{"compound": "Sr4Bi2O9", "space_group": "P21/c", "system": "Bi vacancy, site 2b at 0.5 0 0", "method": "r2SCAN with HSE06 band edges", "remark": "further charges may be stable", "unpaired electrons (charge +2)": 1, "unpaired electrons (charge 0)": 1, "unpaired electrons (charge -1)": 0.00, "unpaired electrons (charge -3)": 0.00, "unpaired electrons (charge -5)": 0.00}
{"compound": "Ba₃(VO)₂(PO₄)₄", "space_group": "P1̄, #2", "system": "O-site vacancy, site 2i at 0.47 0.02 0.19, in equilibrium with the phases into which the crystal would decompose", "method": "r2SCAN with HSE06 band edges", "remark": "further charges may be stable", "formation energy with Fermi level in mid gap [eV]": 0.44}
{"compound": "Rb₂LiNp₂Se₆", "space_group": "C2/m, #12", "method": "r2SCAN+rVV10", "formation energy [eV per atom]": -1.46}
{"compound": "TiPtS2Te2", "space_group": "P2/m", "method": "LDA", "remark": "doubtful: it relaxed to a cell whose proportions differ from the given one's by over 8%", "density of states within about 0.2 eV of the Fermi level [states/eV per atom]": 0.439}
{"compound": "Ge₃₈S₆₂ glass", "method": "r2SCAN+rVV10", "remark": "a learned potential made the glass", "density [g/cm³]": 3.00}
{"compound": "Cu4AgBi", "space_group": "F-43m", "method": "r²SCAN", "calculated band gap with spin-orbit coupling [eV]": 0.00}
{"compound": "Ga4GeSb2Te", "space_group": "I-42m", "method": "HSE06", "calculated least direct gap [eV]": 0.91}
{"compound": "SmZnAsO", "space_group": "P4/nmm", "system": "(102) surface", "method": "r²SCAN", "surface energy [J/m²]": 0.75}
{"compound": "YZr₂InN", "space_group": "P4/mmm, #123", "method": "r²SCAN", "quadrupole coupling size (N) [MHz]": 0.600, "highest NQR line (N) [MHz]": 0.450}
{"compound": "K2Li2SrP2", "space_group": "R-3m", "method": "PBEsol", "remark": "without LO-TO splitting", "highest zone-center phonon [cm⁻¹]": 367}
{"compound": "GaAs(110)/ScAlN₂(110) [wurtzite (10-10)] junction", "method": "r2SCAN+rVV10 with HSE06 band edges", "valence offset (film less substrate) [eV]": 1.83, "conduction offset (film less substrate) [eV]": -1.07}
{"compound": "Ba₂Mg₄SnGe₃", "space_group": "P4̄m2, #115", "method": "r²SCAN", "states at the Fermi level [per eV per atom]": 0.20}
{"compound": "Ir₂ZnB₂", "space_group": "I4/mmm, #139", "method": "r2SCAN+SOC", "remark": "The undoped crystal's own electrons and holes change the coefficient by 10 μV/K or more up to 10²¹ per cm³ at 300 K, up to 10²¹ at 600 K and up to 10²¹ at 900 K, and the second set's often at heavier doping and lower temperature too. Those values hang on the overlap, and on giving electrons and holes the same relaxation time. r2SCAN can close a real gap. HSE06 gives these bands no gap", "undoped conductivity over relaxation time (a, 300 K) [×10¹⁸ per Ω m s]": 170, "undoped conductivity over relaxation time (a, 600 K) [×10¹⁸ per Ω m s]": 190, "undoped conductivity over relaxation time (a, 900 K) [×10¹⁸ per Ω m s]": 210, "undoped conductivity over relaxation time (c, 300 K) [×10¹⁸ per Ω m s]": 22, "undoped conductivity over relaxation time (c, 600 K) [×10¹⁸ per Ω m s]": 23, "undoped conductivity over relaxation time (c, 900 K) [×10¹⁸ per Ω m s]": 25}
{"compound": "amorphous In0.1429Ga0.1429Zn0.1429O0.5714", "system": "H_O defect, mean over sites, Fermi level at the valence band's top, against H2 molecules and O2 molecules", "method": "r²SCAN", "remark": "the same calculation in HSE06 failed its lab check; a learned potential made the glass", "formation energy (charge +1) [eV]": 1.79}
{"compound": "AgAs₂", "space_group": "P2₁/c, #14", "system": "temperature: 300", "method": "Boltzmann equation in r2SCAN", "mean lattice thermal conductivity at 300 K by the Boltzmann equation in r2SCAN [W/(m K)]": 0.93, "lattice thermal conductivity in its worst direction at 300 K by the Boltzmann equation in r2SCAN [W/(m K)]": 0.72, "ratio of the best direction's lattice thermal conductivity to the worst's at 300 K by the Boltzmann equation in r2SCAN": 1.67, "mean width of the phonons, as a share of their frequency, at 300 K by the Boltzmann equation in r2SCAN [%]": 5.18, "share of the lattice thermal conductivity that is tunnelling between modes at 300 K by the Boltzmann equation in r2SCAN [%]": 13.96}
{"compound": "Pd₂Be", "space_group": "I4/mmm, #139", "method": "r²SCAN", "resistivity times mean free path along worst axis [×10⁻¹⁶ Ω m²]": 10.0}